Simulation summary

| Compound | Space group | Method | Remark | Result | measured |
|---|---|---|---|---|---|
| In<sub>3</sub>TeCl<sub>7</sub> | Cm, no. 8 | r²SCAN+rVV10 | - | formation energy relative to the convex hull 37 meV/atom; crystal binding energy relative to isolated atoms 3.05 eV/atom; calculated density 3.86 g cm⁻³; ΔE<sub>f</sub> with SOC -1.264 eV/atom | - |
| K<sub>3</sub>Ag<sub>3</sub>P<sub>2</sub> | R-3m, no. 166 | r²SCAN+rVV10 | - | formation energy relative to the convex hull 0.0 meV/atom; crystal binding energy relative to isolated atoms 2.81 eV/atom; calculated density 4.06 g cm⁻³ | - |
| C4H3AgN2O | P21/c | r²SCAN+rVV10 | - | formation energy relative to the convex hull 249 meV/atom; crystal binding energy relative to isolated atoms 4.98 eV/atom; calculated density 3.13 g cm⁻³ | - |
| Ce<sub>2</sub>H<sub>2</sub>ICl<sub>3</sub> | P3m1, no. 156 | r²SCAN+rVV10 | - | formation energy relative to the convex hull 4 meV/atom; crystal binding energy relative to isolated atoms 4.25 eV/atom; calculated density 4.53 g cm⁻³; ΔE<sub>f</sub> with SOC -1.903 eV/atom | - |
| Ba<sub>3</sub>Ga<sub>3</sub>N<sub>5</sub> | C2/c, no. 15 | DFT-r2SCAN | - | formation energy relative to the convex hull 8 meV/atom; crystal binding energy relative to isolated atoms 4.21 eV/atom; calculated density 5.99 g cm⁻³ | density 6.004 g/cm³ (monoclinic, calculated from X-ray cell) |
| Ti2MnNiLi2O8 | C2/m, no. 12 | r²SCAN+U | - | formation energy relative to the convex hull 30 meV/atom; calculated density 4.07 g cm⁻³ | - |
| YInS<sub>2</sub> | R3m, no. 160 | r²SCAN+rVV10 | - | formation energy relative to the convex hull 84 meV/atom; crystal binding energy relative to isolated atoms 4.90 eV/atom; calculated density 4.37 g cm⁻³ | - |
| AuPCl<sub>4</sub> | P2<sub>1</sub>/c, no. 14 | r²SCAN+rVV10 | - | formation energy relative to the convex hull 0.0 meV/atom; crystal binding energy relative to isolated atoms 2.87 eV/atom; calculated density 3.94 g cm⁻³; ΔE<sub>f</sub> with SOC -0.761 eV/atom | - |
| C<sub>8</sub>H<sub>8</sub>FNO<sub>2</sub> | P2<sub>1</sub>/c, no. 14 | r²SCAN+rVV10 | - | formation energy relative to the convex hull 217 meV/atom; crystal binding energy relative to isolated atoms 4.98 eV/atom; calculated density 1.55 g cm⁻³ | - |
| Li2CuAt3 | Cc | r²SCAN+rVV10 | - | formation energy relative to the convex hull 43 meV/atom; calculated density 5.88 g cm⁻³; ΔE<sub>f</sub> with SOC -0.609 eV/atom | - |
| KLi<sub>2</sub>SbCl<sub>6</sub> | R-3, no. 148 | r²SCAN+rVV10 | - | formation energy relative to the convex hull 41 meV/atom; crystal binding energy relative to isolated atoms 3.21 eV/atom; calculated density 2.37 g cm⁻³; ΔE<sub>f</sub> with SOC -1.719 eV/atom | - |
| CaInUCl<sub>6</sub> | P-31c, no. 163 | r²SCAN+U | - | formation energy relative to the convex hull 45 meV/atom; calculated density 3.34 g cm⁻³ | - |
| Rb2PbInCl5 | Cmc21 | r²SCAN+rVV10 | - | formation energy relative to the convex hull 64 meV/atom; crystal binding energy relative to isolated atoms 3.25 eV/atom; calculated density 3.90 g cm⁻³; ΔE<sub>f</sub> with SOC -1.666 eV/atom | - |
| Cs<sub>2</sub>Cd<sub>2</sub>Te<sub>2</sub>S | C2/m, no. 12 | r²SCAN+rVV10 | - | formation energy relative to the convex hull 8 meV/atom; crystal binding energy relative to isolated atoms 2.76 eV/atom; calculated density 5.01 g cm⁻³; ΔE<sub>f</sub> with SOC -1.003 eV/atom | - |
| SrNi<sub>4</sub>P<sub>6</sub> | C2/c, no. 15 | DFT-r2SCAN | - | formation energy relative to the convex hull 82 meV/atom; crystal binding energy relative to isolated atoms 4.27 eV/atom; calculated density 5.19 g cm⁻³ | - |
| FrIBr<sub>6</sub> | C2/m, no. 12 | r²SCAN+rVV10 | - | formation energy relative to the convex hull 57 meV/atom; calculated density 4.37 g cm⁻³; ΔE<sub>f</sub> with SOC -0.510 eV/atom | - |
| Ba4ZrSe6 | R-3c | r²SCAN+rVV10 | - | formation energy relative to the convex hull 0.0 meV/atom; crystal binding energy relative to isolated atoms 5.04 eV/atom; calculated density 5.33 g cm⁻³ | - |
| InTiF<sub>6</sub> | P-1, no. 2 | r²SCAN+U | - | formation energy relative to the convex hull 4 meV/atom; calculated density 4.06 g cm⁻³ | - |
| orthorhombic YNiO<sub>3</sub> perovskite | - | DFT-r2SCAN | - | formation energy relative to the convex hull 0.0 meV/atom; crystal binding energy relative to isolated atoms 5.98 eV/atom; calculated density 6.19 g cm⁻³ | - |
| MgTiMoO<sub>6</sub> | P4<sub>2</sub>nm, no. 102 | DFT-r2SCAN | - | formation energy relative to the convex hull 78 meV/atom; crystal binding energy relative to isolated atoms 5.92 eV/atom; calculated density 4.55 g cm⁻³ | - |
| RbNaOsF<sub>6</sub> | P312, no. 149 | DFT-r2SCAN | - | formation energy relative to the convex hull 50 meV/atom; crystal binding energy relative to isolated atoms 4.15 eV/atom; calculated density 4.11 g cm⁻³; ΔE<sub>f</sub> with SOC -2.469 eV/atom | - |
| Na<sub>2</sub>ZnSi<sub>2</sub>O<sub>6</sub> | C2/c, no. 15 | DFT-r2SCAN | - | formation energy relative to the convex hull 13 meV/atom; crystal binding energy relative to isolated atoms 5.26 eV/atom; calculated density 3.03 g cm⁻³ | Na2ZnSi2O6 (zinc chkalovite, Fdd2): density 3.1 g/cm³ |
| MgTi<sub>2</sub>O<sub>4</sub> | P2<sub>1</sub>, no. 4 | r²SCAN+U | - | formation energy relative to the convex hull 59 meV/atom; calculated density 3.98 g cm⁻³ | MgTi2O4 (spinel, Fd-3m): density 4.05 g/cm³ (pycnometry) |
| K<sub>2</sub>NaBO<sub>3</sub> | C2, no. 5 | DFT-r2SCAN | - | formation energy relative to the convex hull 16 meV/atom; crystal binding energy relative to isolated atoms 4.61 eV/atom; calculated density 2.47 g cm⁻³ | - |
| CsNpF<sub>4</sub> | Pnma, no. 62 | r²SCAN+U | - | formation energy relative to the convex hull 0.0 meV/atom; calculated density 6.93 g cm⁻³ | - |
| AgRbSeCl6 | P312, no. 149 | r²SCAN+rVV10 | - | formation energy relative to the convex hull 84 meV/atom; crystal binding energy relative to isolated atoms 2.53 eV/atom; calculated density 2.95 g cm⁻³ | - |
| Na<sub>4</sub>NdPu<sub>3</sub>S<sub>8</sub> | R-3m, no. 166 | DFT-r2SCAN | 4f levels left out | formation energy relative to the convex hull 0.0 meV/atom; calculated density 5.30 g cm⁻³; total magnetic moment without the 4f contribution 15.00 μB per formula unit | - |
| Li<sub>2</sub>SrNpF<sub>8</sub> | C2, no. 5 | r²SCAN+U | - | formation energy relative to the convex hull 8 meV/atom; calculated density 5.17 g cm⁻³ | - |
| NaCaHgF<sub>6</sub> | P4<sub>2</sub>nm, no. 102 | DFT-r2SCAN | - | formation energy relative to the convex hull 98 meV/atom; crystal binding energy relative to isolated atoms 3.58 eV/atom; calculated density 4.55 g cm⁻³; ΔE<sub>f</sub> with SOC -2.593 eV/atom | - |
| URb2Se3 | C2/m, no. 12 | r²SCAN+rVV10 | - | formation energy relative to the convex hull 0.0 meV/atom; crystal binding energy relative to isolated atoms 4.20 eV/atom; calculated density 5.41 g cm⁻³; ΔE<sub>f</sub> with SOC -1.573 eV/atom | - |
| Li<sub>3</sub>BaMnN<sub>3</sub> | R-3, no. 148 | DFT-r2SCAN | - | formation energy relative to the convex hull 25 meV/atom; crystal binding energy relative to isolated atoms 3.74 eV/atom; calculated density 4.19 g cm⁻³ | - |
| EuHBr | P4/nmm, no. 129 | DFT-r2SCAN | - | formation energy relative to the convex hull 0.0 meV/atom; crystal binding energy relative to isolated atoms 3.51 eV/atom; calculated density 6.21 g cm⁻³ | - |